Simulation summary

Task: estimate the r²SCAN result for InGeF5 [Immm].
Answer: unsigned quadrupole coupling constant (QCC) of Ge 42.9 MHz and highest Ge NQR frequency 6.99 MHz

Task: estimate the r²SCAN result for Sc4AsS4 [I4/m].
Answer: unsigned quadrupole coupling constant (QCC) of As 65.5 MHz, highest As NQR frequency 32.7 MHz, electric field gradient Vzz at S -2.17 ×10²¹ V/m², EFG asymmetry parameter η at the S site 0.07, unsigned quadrupole coupling constant (QCC) of S 3.64 MHz and highest S NQR frequency 1.82 MHz

Q: What does r²SCAN give for Zr4CoAg [P4/mcc]?
A: The unsigned quadrupole coupling constant (QCC) of Co is 4.19 MHz, the highest Co NQR frequency is 0.899 MHz, the electric field gradient Vzz at Ag is -2.99 ×10²¹ V/m² and the EFG asymmetry parameter η at the Ag site is 0.00.

Task: estimate the r²SCAN+rVV10 result for C6H12O2N2 [P-1].
Answer: unsigned quadrupole coupling constant (QCC) of N 3.04 MHz and highest N NQR frequency 2.50 MHz

Task: estimate the r²SCAN+rVV10 result for Sr2IrN (strontium iridium nitride) [P4/mmm].
Answer: unsigned quadrupole coupling constant (QCC) of N 1.95 MHz and highest N NQR frequency 1.46 MHz

Q: What does r²SCAN give for PdCuGa6 intermetallic [C2/m]?
A: The unsigned quadrupole coupling constant (QCC) of Cu is 15.9 MHz and the highest Cu NQR frequency is 8.03 MHz.

Q: What does r²SCAN give for LaScPd4 intermetallic [Cmcm]?
A: The unsigned quadrupole coupling constant (QCC) of Sc is 3.03 MHz and the highest Sc NQR frequency is 0.582 MHz.

Q: What does r²SCAN give for Ti2PdAu6 intermetallic [C2/m]?
A: The unsigned quadrupole coupling constant (QCC) of Pd is 107 MHz and the highest Pd NQR frequency is 31.9 MHz.

Task: estimate the r²SCAN+U result for SrNiIrO6 (strontium nickel iridium oxide) [P312].
Answer: unsigned quadrupole coupling constant (QCC) of Ni 0.646 MHz, highest Ni NQR frequency 0.360 MHz, electric field gradient Vzz at O -7.88 ×10²¹ V/m², EFG asymmetry parameter η at the O site 0.76, unsigned quadrupole coupling constant (QCC) of O 4.88 MHz and highest O NQR frequency 1.34 MHz

Q: What does r²SCAN give for Ag6In2Al intermetallic [C2/c]?
A: The unsigned quadrupole coupling constant (QCC) of Al is 4.04 MHz and the highest Al NQR frequency is 1.11 MHz.

Q: What does r²SCAN give for La2Ni3ZnAs4 (lanthanum nickel zinc arsenide) [P-4m2]?
A: The unsigned quadrupole coupling constant (QCC) of Zn is 2.29 MHz and the highest Zn NQR frequency is 0.687 MHz.

Task: estimate the r²SCAN result for NaKGeO3 [Pna2_1].
Answer: unsigned quadrupole coupling constant (QCC) of Na 1.60 MHz, highest Na NQR frequency 0.868 MHz, electric field gradient Vzz at Ge -12.3 ×10²¹ V/m², EFG asymmetry parameter η at the Ge site 0.83, unsigned quadrupole coupling constant (QCC) of Ge 58.5 MHz and highest Ge NQR frequency 9.19 MHz

Q: What does r²SCAN+U give for K3SrNi2F9 (potassium strontium nickel fluoride) [P-3m1]?
A: The unsigned quadrupole coupling constant (QCC) of Ni is 0.428 MHz and the highest Ni NQR frequency is 0.214 MHz.

Q: What does r²SCAN give for Ca6CuZn [I4/mmm]?
A: The unsigned quadrupole coupling constant (QCC) of Zn is 0.542 MHz and the highest Zn NQR frequency is 0.163 MHz.

Q: What does r²SCAN give for SrCa2Ag6 intermetallic [P6/mmm]?
A: The unsigned quadrupole coupling constant (QCC) of Ca is 0.430 MHz, the highest Ca NQR frequency is 0.092 MHz, the electric field gradient Vzz at Ag is 7.62 ×10²¹ V/m² and the EFG asymmetry parameter η at the Ag site is 0.33.

Q: What does r²SCAN+rVV10 give for SrCa2SnN [P4/mmm]?
A: The unsigned quadrupole coupling constant (QCC) of Ca is 8.80 MHz, the highest Ca NQR frequency is 1.88 MHz, the electric field gradient Vzz at Sn is -6.11 ×10²¹ V/m², the EFG asymmetry parameter η at the Sn site is 0.00, the electric field gradient Vzz at N is 0.26 ×10²¹ V/m² and the EFG asymmetry parameter η at the N site is 0.00.

Q: What does r²SCAN+rVV10 give for TlK2SeS [P2_1/m]?
A: The unsigned quadrupole coupling constant (QCC) of S is 18.2 MHz and the highest S NQR frequency is 9.10 MHz.

Q: What does r²SCAN give for EuCo2Ga3 intermetallic [Cmcm]?
A: The unsigned quadrupole coupling constant (QCC) of Co is 12.4 MHz and the highest Co NQR frequency is 2.55 MHz.

Task: estimate the r²SCAN+rVV10 result for CaGe3Br8 [R-3m].
Answer: unsigned quadrupole coupling constant (QCC) of Ge 3.74 MHz and highest Ge NQR frequency 0.623 MHz

Q: What does r²SCAN+rVV10 give for RbHgTaBr6 (rubidium mercury tantalum bromide) [P-31c]?
A: The unsigned quadrupole coupling constant (QCC) of Ta is 184 MHz, the highest Ta NQR frequency is 39.5 MHz, the electric field gradient Vzz at Br is 19.4 ×10²¹ V/m², the EFG asymmetry parameter η at the Br site is 0.11, the unsigned quadrupole coupling constant (QCC) of Br is 145 MHz and the highest Br NQR frequency is 72.5 MHz.

Task: estimate the r²SCAN+U result for CoRhAsO6 [P-31c].
Answer: unsigned quadrupole coupling constant (QCC) of O 5.18 MHz and highest O NQR frequency 1.48 MHz

Task: estimate the r²SCAN result for ZrCo [Pnma].
Answer: unsigned quadrupole coupling constant (QCC) of Co 36.0 MHz and highest Co NQR frequency 7.46 MHz

Q: What does r²SCAN give for MoLaO4F [C2/m]?
A: The unsigned quadrupole coupling constant (QCC) of Mo is 3.69 MHz, the highest Mo NQR frequency is 1.07 MHz, the electric field gradient Vzz at F is 1.87 ×10²¹ V/m² and the EFG asymmetry parameter η at the F site is 0.91.

Q: What does r²SCAN give for LiEu2AlC4N8 [C2/c]?
A: The unsigned quadrupole coupling constant (QCC) of Al is 2.11 MHz and the highest Al NQR frequency is 0.588 MHz.

Task: estimate the r²SCAN result for SrMg3Zn3 [P63/m].
Answer: unsigned quadrupole coupling constant (QCC) of Mg 1.99 MHz, highest Mg NQR frequency 0.594 MHz, electric field gradient Vzz at Zn 6.63 ×10²¹ V/m², EFG asymmetry parameter η at the Zn site 0.46, unsigned quadrupole coupling constant (QCC) of Zn 19.6 MHz and highest Zn NQR frequency 5.65 MHz

Task: estimate the r²SCAN result for HfRuRhGe (hafnium ruthenium rhodium germanide) [I-4m2].
Answer: unsigned quadrupole coupling constant (QCC) of Ru 36.9 MHz, highest Ru NQR frequency 11.1 MHz, electric field gradient Vzz at Rh 2.50 ×10²¹ V/m², EFG asymmetry parameter η at the Rh site 0.00, electric field gradient Vzz at Ge 0.91 ×10²¹ V/m² and EFG asymmetry parameter η at the Ge site 0.00

Q: What does r²SCAN give for BaMgO2 (barium magnesium oxide) [P4/nmm]?
A: The unsigned quadrupole coupling constant (QCC) of Mg is 4.55 MHz and the highest Mg NQR frequency is 1.37 MHz.

Task: estimate the r²SCAN+rVV10 result for In2AlSe4 (indium aluminum selenide) [I-42m].
Answer: unsigned quadrupole coupling constant (QCC) of Al 7.51 MHz, highest Al NQR frequency 2.25 MHz, electric field gradient Vzz at Se 16.2 ×10²¹ V/m² and EFG asymmetry parameter η at the Se site 0.98

Q: What does r²SCAN give for EuMnH5 [Pnma]?
A: The unsigned quadrupole coupling constant (QCC) of Mn is 44.6 MHz and the highest Mn NQR frequency is 13.3 MHz.

Q: What does r²SCAN give for Ti5InBi2 intermetallic [I4/mcm]?
A: The unsigned quadrupole coupling constant (QCC) of Bi is 315 MHz and the highest Bi NQR frequency is 51.5 MHz.

Q: What does r²SCAN+rVV10 give for InZrTe2 [P-3m1]?
A: The unsigned quadrupole coupling constant (QCC) of Zr is 14.3 MHz, the highest Zr NQR frequency is 4.28 MHz, the electric field gradient Vzz at Te is 8.33 ×10²¹ V/m² and the EFG asymmetry parameter η at the Te site is 0.00.

Task: estimate the r²SCAN result for NiLaPN [P4/nmm].
Answer: unsigned quadrupole coupling constant (QCC) of N 1.29 MHz and highest N NQR frequency 0.967 MHz